First-principles data

Ag<sub>3</sub>CuS<sub>2</sub> (space group I4<sub>1</sub>/a); r2SCAN meta-GGA; absolute value of the nuclear quadrupole coupling constant of sulfur 5.72 MHz; highest nuclear quadrupole resonance frequency of sulfur 3.25 MHz
CuGa<sub>2</sub>Se<sub>3</sub>Cl (space group Cm); r2SCAN+rVV10; absolute value of the nuclear quadrupole coupling constant of chlorine 31.4 MHz; highest nuclear quadrupole resonance frequency of chlorine 16.6 MHz
CsBaFe<sub>2</sub>Br<sub>8</sub> (space group P1); r2SCAN+U+rVV10; absolute value of the nuclear quadrupole coupling constant of barium 27.9 MHz; highest nuclear quadrupole resonance frequency of barium 14.8 MHz
Ba<sub>4</sub>TiP<sub>4</sub> (space group P4<sub>2</sub>/nmc); r2SCAN+rVV10; absolute value of the nuclear quadrupole coupling constant of titanium 5.88 MHz; highest nuclear quadrupole resonance frequency of titanium 1.26 MHz; EFG tensor eigenvalue V<sub>zz</sub> for P -1.83 ×10²¹ V/m²; asymmetry parameter of the electric field gradient at P 0.92
La<sub>2</sub>ReO<sub>5</sub> (space group I4/m); r2SCAN meta-GGA; absolute value of the nuclear quadrupole coupling constant of rhenium 2411 MHz; highest nuclear quadrupole resonance frequency of rhenium 723 MHz
LiHgSBr (space group Pmma); r2SCAN+rVV10; absolute value of the nuclear quadrupole coupling constant of sulfur 24.3 MHz; highest nuclear quadrupole resonance frequency of sulfur 12.5 MHz
NiRh<sub>4</sub>Ge<sub>2</sub> (space group R-3m); r2SCAN meta-GGA; absolute value of the nuclear quadrupole coupling constant of germanium 0.811 MHz; highest nuclear quadrupole resonance frequency of germanium 0.135 MHz
SrMn(CO<sub>3</sub>)<sub>2</sub> (space group R-3); r2SCAN+U; absolute value of the nuclear quadrupole coupling constant of oxygen 7.61 MHz; highest nuclear quadrupole resonance frequency of oxygen 2.02 MHz
Cs<sub>2</sub>NaSbS<sub>4</sub> (space group Fddd); r2SCAN+rVV10; absolute value of the nuclear quadrupole coupling constant of sodium 1.48 MHz; highest nuclear quadrupole resonance frequency of sodium 0.775 MHz; EFG tensor eigenvalue V<sub>zz</sub> for Sb 1.78 ×10²¹ V/m²; asymmetry parameter of the electric field gradient at Sb 0.98; absolute value of the nuclear quadrupole coupling constant of antimony 23.4 MHz; highest nuclear quadrupole resonance frequency of antimony 6.20 MHz
CrCoAlB<sub>2</sub> (space group Amm2); r2SCAN meta-GGA; absolute value of the nuclear quadrupole coupling constant of cobalt 19.0 MHz; highest nuclear quadrupole resonance frequency of cobalt 4.08 MHz; EFG tensor eigenvalue V<sub>zz</sub> for Al -1.29 ×10²¹ V/m²; asymmetry parameter of the electric field gradient at Al 0.13; absolute value of the nuclear quadrupole coupling constant of aluminum 4.56 MHz; highest nuclear quadrupole resonance frequency of aluminum 1.36 MHz
ZrAgZnIn (space group Pmmm); r2SCAN meta-GGA; absolute value of the nuclear quadrupole coupling constant of indium 287 MHz; highest nuclear quadrupole resonance frequency of indium 47.8 MHz
MgSO<sub>3</sub> (space group Pnma); r2SCAN meta-GGA; absolute value of the nuclear quadrupole coupling constant of sulfur 32.0 MHz; highest nuclear quadrupole resonance frequency of sulfur 16.1 MHz
SrMg3Cl8 (space group R-3m); r2SCAN+rVV10; absolute value of the nuclear quadrupole coupling constant of magnesium 1.46 MHz; highest nuclear quadrupole resonance frequency of magnesium 0.436 MHz
NaCaY(SO<sub>4</sub>)<sub>3</sub> (space group R3c); r2SCAN meta-GGA; absolute value of the nuclear quadrupole coupling constant of calcium 0.028 MHz; highest nuclear quadrupole resonance frequency of calcium 0.006 MHz; EFG tensor eigenvalue V<sub>zz</sub> for Y -3.32 ×10²¹ V/m²; asymmetry parameter of the electric field gradient at Y 0.00; EFG tensor eigenvalue V<sub>zz</sub> for S -1.64 ×10²¹ V/m²; asymmetry parameter of the electric field gradient at S 0.73
K2CaZn2Se4 (space group C2/m); r2SCAN+rVV10; absolute value of the nuclear quadrupole coupling constant of calcium 3.31 MHz; highest nuclear quadrupole resonance frequency of calcium 0.709 MHz; EFG tensor eigenvalue V<sub>zz</sub> for Zn -3.65 ×10²¹ V/m²; asymmetry parameter of the electric field gradient at Zn 0.32; absolute value of the nuclear quadrupole coupling constant of zinc 10.8 MHz; highest nuclear quadrupole resonance frequency of zinc 3.16 MHz
Ba<sub>3</sub>SrSb<sub>3</sub> (space group P2<sub>1</sub>3); r2SCAN+rVV10; absolute value of the nuclear quadrupole coupling constant of antimony 55.5 MHz; highest nuclear quadrupole resonance frequency of antimony 16.4 MHz
Tl<sub>2</sub>HfI<sub>4</sub>Br<sub>2</sub> (space group C2/m); r2SCAN+rVV10; absolute value of the nuclear quadrupole coupling constant of bromine 77.1 MHz; highest nuclear quadrupole resonance frequency of bromine 38.6 MHz
Ba6As2N (space group P21/c); r2SCAN+rVV10; absolute value of the nuclear quadrupole coupling constant of nitrogen 0.549 MHz; highest nuclear quadrupole resonance frequency of nitrogen 0.543 MHz
RbLiInF5 (space group C2/c); r2SCAN meta-GGA; absolute value of the nuclear quadrupole coupling constant of lithium 0.021 MHz; highest nuclear quadrupole resonance frequency of lithium 0.012 MHz; EFG tensor eigenvalue V<sub>zz</sub> for In 5.48 ×10²¹ V/m²; asymmetry parameter of the electric field gradient at In 0.68; absolute value of the nuclear quadrupole coupling constant of indium 102 MHz; highest nuclear quadrupole resonance frequency of indium 16.4 MHz
SrZn4Ga2 (space group Cmmm); r2SCAN meta-GGA; absolute value of the nuclear quadrupole coupling constant of gallium 13.0 MHz; highest nuclear quadrupole resonance frequency of gallium 6.56 MHz
La<sub>2</sub>Pd<sub>2</sub>Ga (space group P4/mbm); r2SCAN meta-GGA; absolute value of the nuclear quadrupole coupling constant of palladium 200 MHz; highest nuclear quadrupole resonance frequency of palladium 56.5 MHz; EFG tensor eigenvalue V<sub>zz</sub> for Ga 2.78 ×10²¹ V/m²; asymmetry parameter of the electric field gradient at Ga 0.00; absolute value of the nuclear quadrupole coupling constant of gallium 11.5 MHz; highest nuclear quadrupole resonance frequency of gallium 5.74 MHz
LaSc(AsO4)2 (space group P-3m1); r2SCAN meta-GGA; absolute value of the nuclear quadrupole coupling constant of scandium 15.3 MHz; highest nuclear quadrupole resonance frequency of scandium 3.28 MHz; EFG tensor eigenvalue V<sub>zz</sub> for As -5.13 ×10²¹ V/m²; asymmetry parameter of the electric field gradient at As 0.00; absolute value of the nuclear quadrupole coupling constant of arsenic 38.6 MHz; highest nuclear quadrupole resonance frequency of arsenic 19.3 MHz
CrVTe<sub>4</sub> (space group C2/m); r2SCAN+rVV10; absolute value of the nuclear quadrupole coupling constant of vanadium 4.94 MHz; highest nuclear quadrupole resonance frequency of vanadium 0.989 MHz
CaIr<sub>2</sub>Zn<sub>4</sub> (space group I4/mmm); r2SCAN meta-GGA; absolute value of the nuclear quadrupole coupling constant of zinc 24.2 MHz; highest nuclear quadrupole resonance frequency of zinc 6.52 MHz